Simulation summary

Formula	Symmetry	System	Theory	Remark	Formation energy (EF = Eg/2) [eV]
PbB4O7	Pmn21	Cl on O's site, site 2a at 0 0.76 0.39, in the growth that favours it most	r2SCAN with HSE06 band edges	further charges may be stable	3.02
Bi4Se3S3	Pmc21	Se on Bi's site, site 2b at 0.5 0.21 0.65, in the growth that favours it most	r2SCAN+rVV10 with HSE06 band edges	-	0.71
Ca1 S4 Sc2	Pnma	H at an interstitial site, Δμ at the growth limit of lowest defect ΔHf	r2SCAN with HSE06 band edges	-	1.40
RbNa2BO3	Pmmn	interstitial O, in the growth that favours it most	r2SCAN with HSE06 band edges	further charges may be stable	2.20
Na2SiO2(OH)2·4H2O	P-1	Mg-for-Na substitution, most favourable growth environment for this defect, position 2i, (x, y, z) = (0.13, 0.31, 0.16)	r2SCAN+rVV10 with HSE06 band edges	further charges may be stable	1.11
C20H44Li2N4	P-1	O-for-N substitution, Wyckoff position 2i (0.11, 0.59, 0.21), chemical potentials set by the decomposition products	r2SCAN+rVV10 with HSE06 band edges	-	1.62
Cu1 Se7 Si1 Tb3	P63	Al-for-Si substitution, Δμ at the growth limit of lowest defect ΔHf	r2SCAN with HSE06 band edges	-	-0.14
ordered Mg0.8Hg0.2S	R3m	Nd-for-Hg substitution, Δμ at the growth limit of lowest defect ΔHf	r2SCAN with HSE06 band edges	further charges may be stable	1.22
Ag1 P2 S6 Sc1	P-31c	P-site vacancy, Δμ at the growth limit of lowest defect ΔHf	r2SCAN+rVV10 with HSE06 band edges	-	2.12
LiTlS	P4/nmm	Li vacancy, in the growth that favours it most	r2SCAN+rVV10 with HSE06 band edges	-	0.27
ordered Mg0.75Zn0.25O	Pmmm	Li-for-Mg substitution, 1a site, fractional coordinates 0, 0, 0, growth limit where the defect forms most readily	r2SCAN with HSE06 band edges	further charges may be stable	-0.55
O2 Sr1	C2/c	O-site vacancy, in equilibrium with the host's decomposition products	r2SCAN with HSE06 band edges	further charges may be stable; From another starting structure this defect rearranged the whole cell, so a lower form exists, its energies are upper limits, and its levels may be wrong	0.43
Sr2ZnO3	Pnma	interstitial Zn, in the growth that favours it most	r2SCAN with HSE06 band edges	further charges may be stable	2.52
Cs2SO4	Pnma	Cd on Cs's site, site 4c at 0.33 0.25 0.91, in the growth that favours it most	r2SCAN with HSE06 band edges	-	1.65
Ag2 Cd1 S3 Se1 Sn1	Cm	antisite S on the Se sublattice, Δμ at the growth limit of lowest defect ΔHf	r2SCAN+rVV10 with HSE06 band edges	-	0.04
IrPTe	Pbca	interstitial H, in the growth that favours it most	r2SCAN with HSE06 band edges	-	1.78
2H-WSe2	-	Ni-for-W substitution, Δμ at the growth limit of lowest defect ΔHf	r2SCAN+rVV10 with HSE06 band edges	further charges may be stable	2.58
stannite Cu2ZnSiS4	-	H at an interstitial site, Δμ at the growth limit of lowest defect ΔHf	r2SCAN with HSE06 band edges	-	2.07
BaCaMgAsP	Cmc21	O on As's site, in the growth that favours it most	r2SCAN+rVV10 with HSE06 band edges	further charges may be stable	1.83
Cu(C4H4N2)(SCN)	P21	H-site vacancy, 2a position, fractional coordinates 0.38, 0.57, 0.39, equilibrated with the crystal's decomposition phases	r2SCAN+rVV10 with HSE06 band edges	-	2.18
HgBeTe2	I-42d	interstitial Te, in the growth that favours it most	r2SCAN+rVV10 with HSE06 band edges	-	2.59
Ag2 Cd1 S2 Se2 Si1	C2	Se-site vacancy, Δμ at the growth limit of lowest defect ΔHf	r2SCAN with HSE06 band edges	-	2.08
N2 O3 Zr3	Cm	Zr-site vacancy, 2a site, fractional coordinates 0, 0, 0, growth limit where the defect forms most readily	r2SCAN with HSE06 band edges	-	6.78
Cd3ZnO4	Pmn21	In on Cd's site, site 4b at 0.25 0.33 0.5, in the growth that favours it most	r2SCAN with HSE06 band edges	further charges may be stable; Its formation energy is below zero at every Fermi level, so either the crystal takes up this defect in bulk, or a competing phase that would limit it isn't listed	-1.43